Q: What does r2SCAN give for BaB2S4 in Cc?
A: The unit-cell volume (28 atoms) is 606.2 Å³.

Q: What does PET-OMAD-S (machine-learned potential) give for Pb2Si in Fm-3m?
A: The unit-cell volume (Z = 4) is 340.4 Å³.

Task: estimate the PBEsol result for Mn4FeIr3 in I4/mmm.
Answer: unit-cell volume 205.2 Å³, number of formula units Z 2 and volume per atom 12.82 Å³

Q: What does PET-MAD-S 1.6+D3(BJ) (machine-learned potential) give for Li3LaAs2 in P-3m1?
A: The unit-cell volume is 112.0 Å³, the number of formula units Z is 1 and the volume per atom is 18.67 Å³.

Q: What does PBEsol give for ZnSeF in C2?
A: The unit-cell volume is 250.0 Å³ and the number of atoms in the cell is 12.

Task: estimate the PET-MAD-S 1.6 (machine-learned potential) result for Pt2CuAl in Pmmm.
Answer: unit-cell volume (Z = 1) 55.29 Å³

Q: What does r²SCAN+rVV10 give for RbCu2I2Br in Imm2?
A: The unit-cell volume is 374.9 Å³ and the number of formula units Z is 2.

Task: estimate the r2SCAN result for K3ErF6 in P2_1/c.
Answer: unit-cell volume 364.6 Å³ and number of formula units Z 2

Task: estimate the r2SCAN result for MnCo7 in P-6m2 (remark: doubtful).
Answer: unit-cell volume (Z = 1) 88.69 Å³

Q: What does LDA give for SAt in P-1 (remark: doubtful: it relaxed to a cell whose proportions differ from the given one's by over 8%)?
A: The unit-cell volume is 142.3 Å³ and the number of atoms in the cell is 4.

Q: What does HSE06+D3 give for chalcopyrite AgAlS2 in I-42d?
A: The unit-cell volume (Z = 4) is 328.3 Å³ and the volume per atom is 20.52 Å³.

Task: estimate the r2SCAN result for HfZrAg3 in P4/nmm.
Answer: unit-cell volume 190.5 Å³, number of atoms in the cell 10 and volume per atom 19.05 Å³